DFT results

Within r²SCAN, monoclinic Ni3Se4 is found to have a first-neighbor distance r(Ni–Se) of 2.40 Å.

CaFrBO3 [P2_13] was studied in r²SCAN, where its first-neighbor distance r(B–O) equals 1.39 Å, its first-neighbor distance r(Ca–O) equals 2.35 Å and its first-neighbor distance r(Fr–O) equals 3.22 Å.

Within r2SCAN+U, NiPd2F8 [C2/m] is found to have a first-neighbor distance r(Pd–F) of 1.93 Å and a first-neighbor distance r(Ni–F) of 1.95 Å.

Within r²SCAN, ordered Ba0.75Sr0.25C2O4 [P1] is found to have a first-neighbor distance r(C–O) of 1.25 Å, a first-neighbor distance r(Sr–O) of 2.58 Å and a first-neighbor distance r(Ba–O) of 2.72 Å.